First-principles data

LAK gives Heusler Ni$_2$MnIn a cell volume of 233.8 Å³, a number of formula units Z of 4 and a volume per atom of 14.61 Å³.
PET-OMat-S (machine-learned potential) predicts that In2S2Te (space group I4/mmm) (remark: doubtful: it relaxed to a cell whose proportions differ from the given one's by over 8%) has a unit cell volume (10 atoms) of 246.4 Å³.
r²SCAN+rVV10 gives Th$_2$GeTe (space group R$\bar{3}$m, no. 166) a cell volume (hexagonal axes) of 358.9 Å³ and a number of formula units Z of 3.
optB88-vdW gives HfNCl (space group Pmmn) a unit cell volume of 113.3 Å³, a number of atoms in the cell of 6 and a volume per atom of 18.89 Å³.
SevenNet-l3i5 (machine-learned potential) predicts that RuGaH$_6$ (space group R$\bar{3}$, no. 148) has a conventional cell volume (hexagonal axes, 24 atoms) of 226.8 Å³.
PET-MAD-S 1.6 (machine-learned potential) predicts that Pt$_4$GeSn (space group P$\bar{6}$m2, no. 187) has a volume of the conventional unit cell (6 atoms) of 97.14 Å³ and a volume per atom of 16.19 Å³.
r²SCAN gives AuAgIn$_4$ (space group P4/mmm, no. 123) a unit cell volume (Z = 1) of 142.9 Å³ and a volume per atom of 23.82 Å³.
GGA-PBEsol predicts that ZnInGe$_3$ (space group Cm, no. 8) has a cell volume (Z = 2) of 202.9 Å³.